Calculated properties

crystal & space group & system & theory & remark & average electron effective mass [m_e] \\
\hline
LiYAuAl & F$\bar{4}$3m & - & LDA & - & 0.59 \\
CsAcF$_{4}$ & P4/mmm & - & r2SCAN & - & 0.56 \\
Mg2SiTe4 & I-42m & - & r2SCAN & - & 0.65 \\
Bi$_{2}$SnTe$_{4}$ & R$\bar{3}$m & - & r2SCAN+rVV10 & - & 0.20 \\
Lu$_{3}$NbO$_{7}$ & Cmcm & constrained to the La$_{3}$NbO$_{7}$ lattice & HSE06 & doubtful & 1.00 \\
Y$_{4}$Cu$_{7}$O$_{16}$ & P$\bar{1}$ & - & r2SCAN & - & 9.50 \\
Y$_{2}$GeTaN$_{5}$ & Cmc2$_{1}$ & - & r2SCAN & - & 0.41 \\
CSe2 & P42/mnm & at 1.5 GPa & GLLB-SC & doubtful & 0.79 \\
Cu$_{5}$PS$_{4}$Cl$_{2}$ & Amm2 & - & r2SCAN & - & 0.59 \\
LiCd$_{2}$GaO$_{4}$ & I$\bar{4}$2m & - & TASK & - & 0.32 \\
CaPbMgO$_{4}$ & Imma & - & r2SCAN & - & 0.38 \\
C6H3Cl2NO2 & P21/m & at 4 GPa & r2SCAN+D4 & - & 1.88 \\
AgAsS$_{2}$ & C2/c & - & r2SCAN & - & 0.37 \\
LiBaScSe$_{3}$ & Cmcm & - & r2SCAN & - & 0.58 \\
KTlSe$_{3}$ & Cmc2$_{1}$ & - & r2SCAN & - & 0.28 \\
Li$_{5}$RuO$_{5}$ & C2/m & - & r2SCAN & - & 3.40 \\